First-principles data

We ran r2SCAN+rVV10 on cubic K2LiAlF6 [Fm-3m] and found that its unit cell volume is 468.0 Å³ and its number of atoms in the cell is 40.
We ran DFT-r2SCAN on rutile iridium oxide and found that its unit cell volume (Z = 2) is 63.66 Å³ and its volume per atom is 10.61 Å³.
When Ga3InSe3S [Pm] is calculated with PET-OMat-S+D3(BJ) (machine-learned potential), the unit cell volume is 398.9 Å³ and the number of formula units Z is 2.
When PtRhCoFe6Mn [P4mm] is calculated with DFT-r2SCAN, the unit cell volume (10 atoms) is 126.3 Å³ and the volume per atom is 12.63 Å³.
When anatase-type zirconia is calculated with rigid-ion Morse (force field), the unit cell volume (Z = 4) is 171.0 Å³.
When TiHfPb2O6 [I4/m] is calculated with DFT-PBEsol, the unit cell volume (20 atoms) is 256.7 Å³ and the volume per atom is 12.83 Å³.
We ran HSE06+D3(BJ) on HgCaAsCl [R-3m] and found that its unit cell volume (hexagonal axes) is 572.5 Å³ and its number of formula units Z is 6.
We ran DFT-r2SCAN on ThOsPtSi2 [P4/nmm] and found that its unit cell volume is 176.2 Å³ and its number of atoms in the cell is 10.
We ran PET-OMat-S (machine-learned potential) on MgCoHf2 [F-43m] and found that its unit cell volume is 287.3 Å³, its number of atoms in the cell is 16 and its volume per atom is 17.96 Å³.
We ran DFT-r2SCAN on CaBa2C6O6N6 [R-3] and found that its unit cell volume (hexagonal axes) is 778.7 Å³ and its number of atoms in the cell is 63.
We ran DFT-r2SCAN on Pt3Ba6Ra2P3 [R3] and found that its unit cell volume (hexagonal axes) is 1407 Å³ and its number of formula units Z is 3.
When Ca2Fe2Sn2C [C2/m] is calculated with DFT-PBEsol, the unit cell volume (Z = 2) is 264.5 Å³.
When W2MoSi6 [C2/m] is calculated with PET-MAD-S 1.6 (machine-learned potential), the unit cell volume (18 atoms) is 239.7 Å³.
We ran r2SCAN+rVV10 on Be6Al4Si8C11N4 [P3m1] and found that its unit cell volume is 309.2 Å³ and its number of formula units Z is 1.
When IrCdKH6 [F-43m] is calculated with DFT-PBEsol, the unit cell volume is 375.5 Å³ and the number of formula units Z is 4.
When BaFeBO4 [Cccm] is calculated with PBE+U, the unit cell volume (Z = 8) is 957.6 Å³.